crystal & symmetry & case & theory & remark & result \\
\hline
VPtGa2 & P4/mmm & - & DFT-PBEsol & - & lowest optical phonon frequency at Γ (imaginary shown as negative) 64.93 1/cm \\
AlInSe2 & Cm & - & DFT-PBEsol & doubtful: it relaxed to a cell whose proportions differ from the given one's by over 8% & lowest optical phonon frequency at Γ (imaginary shown as negative) 44.09 1/cm \\
Cs2Li4Br5Cl & I-42m & under an applied pressure of 1 GPa & hybrid DFT (HSE06) & - & lowest optical phonon frequency at Γ (imaginary shown as negative) 48.74 1/cm \\
NbW4Mo2 & Cm & - & SevenNet-0 (machine-learned potential) & - & lowest optical phonon frequency at Γ (imaginary shown as negative) 47.67 1/cm \\
LuBiO2I2 & P4mm & - & SevenNet-l3i5+D3(BJ) (machine-learned potential) & - & lowest optical phonon frequency at Γ (imaginary shown as negative) 42.56 1/cm \\
BaZn2GeGa & I4mm & - & DFT-PBEsol & - & lowest optical phonon frequency at Γ (imaginary shown as negative) 61.61 1/cm; phonon resistivity ρph perpendicular to c at T = 300 K 22.58 micro-ohm cm; ρph(300 K) along c 29.68 micro-ohm cm; λep 0.462; electronic mean free path ℓ at 300 K 7.611 nm \\
9R-BaRuO3 & R-3m & -1.6% uniaxial strain along [0001] & PET-MAD-S 1.6 (machine-learned potential) & - & lowest optical phonon frequency at Γ (imaginary shown as negative) 45.89 1/cm \\
Sr2GeSe4 & P21/m & on the lattice of Sr2GeS4 & DFT (r2SCAN) & - & lowest optical phonon frequency at Γ (imaginary shown as negative) -30.42 1/cm; average ε∞ 5.999; direction-averaged n(0) 2.449 \\